Calculated properties

compound, symmetry, method, result
Na6Mo10O33, P-1, r2SCAN, electron effective mass for density of states calculations 7.1 m0; effective DOS Nc (T = 300 K) 4.8e+20 cm^-3; energy separation to the next conduction band 0.00 eV; effective mass of holes 9.9 m0; effective hole mass for density of states calculations 6.8 m0; effective DOS Nv (T = 300 K) 4.5e+20 cm^-3
Ba3Al2P4, C2/c, r2SCAN+rVV10, electron effective mass for density of states calculations 1.6 m0; effective DOS Nc (T = 300 K) 5.2e+19 cm^-3; energy separation to the next conduction band 0.03 eV; effective mass of holes 0.59 m0; effective hole mass for density of states calculations 0.94 m0; effective DOS Nv (T = 300 K) 2.3e+19 cm^-3
cobalt hydroxide fluoride (Co(OH)F), R3m, r2SCAN+U+rVV10, electron effective mass for density of states calculations 0.73 m0; effective DOS Nc (T = 300 K) 1.6e+19 cm^-3; energy distance to the next-lowest conduction band with the same spin orientation 0.56 eV; effective mass of holes 5.1 m0; effective hole mass for density of states calculations 14 m0; effective DOS Nv (T = 300 K) 1.4e+21 cm^-3
AuGaSe2, I-42m, r2SCAN+rVV10, electron effective mass for density of states calculations 0.49 m0; effective DOS Nc (T = 300 K) 8.7e+18 cm^-3; energy separation to the next conduction band 1.19 eV; effective mass of holes 0.65 m0; effective hole mass for density of states calculations 3.2 m0; effective DOS Nv (T = 300 K) 1.5e+20 cm^-3
AcBeZrN3, P21/m, r2SCAN, electron effective mass for density of states calculations 0.68 m0; effective DOS Nc (T = 300 K) 1.4e+19 cm^-3; energy separation to the next conduction band 1.14 eV; effective mass of holes 1.1 m0; effective hole mass for density of states calculations 1.8 m0; effective DOS Nv (T = 300 K) 5.9e+19 cm^-3
SrMo2O2(P2O7)2, P21/c, r2SCAN+U, electron effective mass for density of states calculations 25 m0; effective DOS Nc (T = 300 K) 3.2e+21 cm^-3; energy distance to the next-lowest conduction band with the same spin orientation 0.00 eV; effective hole mass for density of states calculations 24 m0; effective DOS Nv (T = 300 K) 3e+21 cm^-3; spacing between the uppermost valence band and the next one of like spin 0.00 eV
KPtH2Cl8, P-1, r2SCAN+rVV10, electron effective mass for density of states calculations 13 m0; effective DOS Nc (T = 300 K) 1.2e+21 cm^-3; energy distance to the next-lowest conduction band with the same spin orientation 1.60 eV; effective mass of holes 5.4 m0; effective hole mass for density of states calculations 7.1 m0; effective DOS Nv (T = 300 K) 4.7e+20 cm^-3
Y2AgAuO4, P-6m2, r2SCAN, electron effective mass for density of states calculations 0.92 m0; effective DOS Nc (T = 300 K) 2.2e+19 cm^-3; energy separation to the next conduction band 1.26 eV; effective mass of holes 1.3 m0; effective hole mass for density of states calculations 9.4 m0; effective DOS Nv (T = 300 K) 7.2e+20 cm^-3